PET-MAD-S 1.6 (machine-learned potential) run on Cs2AgYCl6 [P4/mmm] finished: unit-cell volume (Z = 1) = 319.9 Å³, volume per atom = 31.99 Å³
PET-OMat-S (machine-learned potential) run on CoAuIn [Imma, orthorhombic] finished: unit-cell volume = 226.0 Å³, number of formula units Z = 4
rVV10 run on C13H12Cl2N2OZn [P-1] (remark: doubtful: the cell isn't fully relaxed) finished: unit-cell volume (Z = 2) = 690.5 Å³
rev-vdW-DF2 run on Zr2SnTiTe8 [C2/m] finished: unit-cell volume = 745.9 Å³, number of atoms in the cell = 24
r²SCAN run on Au2SnTe3 [Cmc21, orthorhombic] finished: unit-cell volume = 781.2 Å³, number of formula units Z = 4
TM run on ZrSiC2 [R3m, rhombohedral] finished: unit-cell volume (hexagonal axes, 24 atoms) = 316.0 Å³, volume per atom = 13.17 Å³
MACE-MPA-0 (machine-learned potential) run on Lu3RhNi2 [P4/mmm, tetragonal] finished: unit-cell volume = 110.5 Å³, number of formula units Z = 1, volume per atom = 18.42 Å³
r2SCAN+rVV10 run on BaSb2 [P21/m, monoclinic] finished: unit-cell volume = 212.3 Å³, number of atoms in the cell = 6, volume per atom = 35.38 Å³
r²SCAN run on Cu2OF3 [P-1, triclinic] finished: unit-cell volume = 131.5 Å³, number of formula units Z = 2, volume per atom = 10.96 Å³
LAK run on Na2In2GeS6 [Cc, monoclinic] finished: unit-cell volume (44 atoms) = 1140 Å³
r²SCAN run on Fe2Rh3Ir5 [C2/m] finished: unit-cell volume (20 atoms) = 274.8 Å³, volume per atom = 13.74 Å³
PET-OMat-S (machine-learned potential) run on Pt6AgAu [P4/mmm] finished: unit-cell volume = 128.5 Å³, number of formula units Z = 1, volume per atom = 16.06 Å³
GGA-PBEsol run on VGe [P213] finished: unit-cell volume (8 atoms) = 111.6 Å³, volume per atom = 13.96 Å³
SevenNet-l3i5 (machine-learned potential) run on Hf4ZnSnC2 [P-6m2, hexagonal] finished: unit-cell volume = 136.0 Å³, number of atoms in the cell = 8, volume per atom = 17.00 Å³
PBE+D3(BJ) run on InGaTe2 [Pm, monoclinic] finished: unit-cell volume = 259.0 Å³, number of formula units Z = 2
r2SCAN, at 300 K with vibrations run on alpha-lithia finished: unit-cell volume (12 atoms) = 98.88 Å³
GGA-PBEsol run on Cs4BeAsP [R3m, rhombohedral] finished: unit-cell volume (hexagonal axes) = 841.2 Å³, number of atoms in the cell = 21
HSE run on Cs2TlCl3 [Immm] finished: unit-cell volume (Z = 2) = 485.0 Å³, volume per atom = 40.42 Å³
r2SCAN+U run on Cs3NiO2(O2)2 [C2, monoclinic] finished: unit-cell volume = 928.0 Å³, number of formula units Z = 4
GGA-PBE run on MoW2Fe3Ge2 [Pmmm, orthorhombic] finished: unit-cell volume (Z = 1) = 111.8 Å³
PET-MAD-S 1.6 (machine-learned potential) run on cadmium(II) telluride (CdTe) [P42/mnm, tetragonal] finished: unit-cell volume (8 atoms) = 296.3 Å³, volume per atom = 37.04 Å³
r²SCAN run on Y2MnIrO6 [P21/c, monoclinic] finished: unit-cell volume (20 atoms) = 227.2 Å³
r²SCAN run on YIrPdGe2 [I-4m2, tetragonal] finished: unit-cell volume (10 atoms) = 178.3 Å³
GGA-PBEsol run on ZrMoN2 [P-6m2, hexagonal] finished: unit-cell volume (4 atoms) = 50.18 Å³, volume per atom = 12.54 Å³